Simulation summary

| crystal | symmetry | case | functional | remark | result |
|---|---|---|---|---|---|
| frankdicksonite (BaF2) | - | [001] axis strained uniaxially by -1.2% | WC | - | energy difference ΔE with respect to the unstrained lattice 0.588 meV per atom; uniaxial normal stress (compression negative) -0.796 GPa |
| Sn2Si3CGe4 | R3m | ε_biax = +3% in the (0001) plane | GFN1-xTB (tight binding) | - | energy difference ΔE with respect to the unstrained lattice 17.04 meV per atom; ⟨σ_∥⟩ (tension positive) 3.978 GPa |
| sodium tin oxide Na4SnO4 | P-1 | [001] axis strained uniaxially by -3% | PBEsol | - | energy difference ΔE with respect to the unstrained lattice 2.242 meV per atom; uniaxial normal stress (compression negative) -1.553 GPa |
| WMoN2 | P3m1 | +2% biaxial strain in the (10-10) plane | PET-MAD-S 1.6 (machine-learned potential) | - | energy difference ΔE with respect to the unstrained lattice 13.67 meV per atom; ⟨σ_∥⟩ (tension positive) 9.466 GPa |
| ScInN2 | P-4m2 | +2% biaxial strain in the (001) plane | LDA | - | energy difference ΔE with respect to the unstrained lattice 4.508 meV per atom; ⟨σ_∥⟩ (tension positive) 2.427 GPa |
| gallium aluminum nitride GaAlN2 | R-3m | ε_biax = +2% in the (11-20) plane | PET-OMat-S (machine-learned potential) | - | energy difference ΔE with respect to the unstrained lattice 11.80 meV per atom; ⟨σ_∥⟩ (tension positive) 10.23 GPa |
| Mg4Ir10CoNiB4 | P4/m | ε_biax = -1.2% in the (001) plane | MACE-MPA-0 (machine-learned potential) | - | energy difference ΔE with respect to the unstrained lattice 4.030 meV per atom; ⟨σ_∥⟩ (tension positive) -4.209 GPa |
| HgZn3Se2Te2 | Pmm2 | -0.5% biaxial strain in the (001) plane | PBEsol | - | energy difference ΔE with respect to the unstrained lattice 0.356 meV per atom; ⟨σ_∥⟩ (tension positive) -0.319 GPa |
| rock-salt BaSe | Fm-3m | ε_biax = -2% in the (001) plane | SCAN | - | energy difference ΔE with respect to the unstrained lattice 10.67 meV per atom; ⟨σ_∥⟩ (tension positive) -2.288 GPa |
| Sc2InAl3Mg3O12 | Cm | ε_biax = +0.5% in the (001) plane | PET-OMat-S (machine-learned potential) | - | energy difference ΔE with respect to the unstrained lattice 0.472 meV per atom; ⟨σ_∥⟩ (tension positive) 1.341 GPa |
| zinc-blende AlSb | - | under +5.4% shear between [001] and [110] | MACE-MPA-0 (machine-learned potential) | - | energy difference ΔE with respect to the unstrained lattice 8.774 meV per atom; shear stress component 1.727 GPa |
| hafnium tin oxide HfSnO4 | Cmmm | [010] axis strained uniaxially by -2% | MACE-MPA-0 (machine-learned potential) | - | energy difference ΔE with respect to the unstrained lattice 5.701 meV per atom; uniaxial normal stress (compression negative) -7.298 GPa |
| stishovite (SiO2) | P42/mnm | [110] axis strained uniaxially by -2% | PBEsol | - | energy difference ΔE with respect to the unstrained lattice 5.972 meV per atom; uniaxial normal stress (compression negative) -12.32 GPa |
| half-Heusler TiCoAs | - | under +4.5% shear between [001] and [110] | PET-OMAD-S (machine-learned potential) | - | energy difference ΔE with respect to the unstrained lattice 7.945 meV per atom; shear stress component 3.980 GPa |
| cadmium mercury zinc telluride CdHgZnTe3 | Imm2 | ε_biax = +1.5% in the (001) plane | PBEsol | - | energy difference ΔE with respect to the unstrained lattice 1.947 meV per atom; ⟨σ_∥⟩ (tension positive) 0.674 GPa |
| pyrophanite (MnTiO3) | R-3 | under +3.38% shear between [1-100] and [11-20] | rigid-ion Morse (force field) | - | energy difference ΔE with respect to the unstrained lattice 3.627 meV per atom; shear stress component 3.056 GPa |
| rock-salt CaS | - | (001) in-plane biaxial strain of +2.4%, no out-of-plane cell relaxation | PBEsol | - | energy difference ΔE with respect to the unstrained lattice 11.83 meV per atom; ⟨σ_∥⟩ (tension positive) 3.323 GPa |
| scandium gallium aluminum nitride Sc2Ga2Al3N7 | Cm | (001) in-plane biaxial strain of -3.6%, no out-of-plane cell relaxation | PBEsol | - | energy difference ΔE with respect to the unstrained lattice 48.73 meV per atom; ⟨σ_∥⟩ (tension positive) -24.54 GPa |
| CdAs2O6 | P-31m | +2.25% uniaxial strain along [0001], other dimensions held | PET-OMAD-S (machine-learned potential) | - | energy difference ΔE with respect to the unstrained lattice 2.681 meV per atom; uniaxial normal stress (compression negative) 3.322 GPa |
| wurtzite ZnS | P63mc | -3% uniaxial strain along [0001], other dimensions held | PET-OMat-S (machine-learned potential) | - | energy difference ΔE with respect to the unstrained lattice 8.295 meV per atom; uniaxial normal stress (compression negative) -4.362 GPa |
| monoclinic HfO2 | P21/c | -1.5% biaxial strain in the (100) plane | PET-OMat-S (machine-learned potential) | - | energy difference ΔE with respect to the unstrained lattice 6.943 meV per atom; ⟨σ_∥⟩ (tension positive) -6.450 GPa |
| strontium magnesium antimonide SrMg2Sb2 | P-3m1 | ε_biax = -2% in the (0001) plane | PBEsol | - | energy difference ΔE with respect to the unstrained lattice 7.112 meV per atom; ⟨σ_∥⟩ (tension positive) -1.960 GPa |
| In | I4/mmm | +3% uniaxial strain along [100] | PET-OMAD-S (machine-learned potential) | doubtful | energy difference ΔE with respect to the unstrained lattice 0.721 meV per atom; uniaxial normal stress (compression negative) 0.297 GPa |
| GaBAs2 | R3m | ε_biax = +2.4% in the (0001) plane | r²SCAN | - | energy difference ΔE with respect to the unstrained lattice 12.92 meV per atom; ⟨σ_∥⟩ (tension positive) 4.569 GPa |
| lead hafnium titanium oxide Pb2HfTiO6 | I4/m | ε_biax = -0.8% in the (001) plane | PET-MAD-S 1.6+D3(BJ) (machine-learned potential) | - | energy difference ΔE with respect to the unstrained lattice 1.526 meV per atom; ⟨σ_∥⟩ (tension positive) -2.395 GPa |
| rock-salt SnAs | Fm-3m | [001] axis strained uniaxially by -1% | SevenNet-0 (machine-learned potential) | - | energy difference ΔE with respect to the unstrained lattice 0.998 meV per atom; uniaxial normal stress (compression negative) -1.307 GPa |
| In2AlN3 | I-4m2 | +1.2% uniaxial strain along [001] | PBEsol | - | energy difference ΔE with respect to the unstrained lattice 0.624 meV per atom; uniaxial normal stress (compression negative) 1.277 GPa |
| 3C-Ag | - | ε_biax = +0.75% in the (001) plane | EAM (force field) | - | energy difference ΔE with respect to the unstrained lattice 0.520 meV per atom; ⟨σ_∥⟩ (tension positive) 0.631 GPa |
| alpha-Al | - | ε_biax = +0.5% in the (110) plane | MEAM (force field) | - | energy difference ΔE with respect to the unstrained lattice 0.310 meV per atom; ⟨σ_∥⟩ (tension positive) 0.600 GPa |
| In2GeSiO7 | Cm | ε_biax = -1.5% in the (100) plane | PBE | - | energy difference ΔE with respect to the unstrained lattice 3.539 meV per atom; ⟨σ_∥⟩ (tension positive) -2.941 GPa |
| Ga4TeSe3 | P3m1 | under uniaxial strain of +1% in the [0001] direction, other dimensions fixed | SevenNet-0+D3(BJ) (machine-learned potential) | - | energy difference ΔE with respect to the unstrained lattice 0.308 meV per atom; uniaxial normal stress (compression negative) 0.368 GPa |
| K2Si4O9 | P-1 | -2.4% uniaxial strain along [100], other dimensions held | MACE-MPA-0 (machine-learned potential) | - | energy difference ΔE with respect to the unstrained lattice 1.904 meV per atom; uniaxial normal stress (compression negative) -1.536 GPa |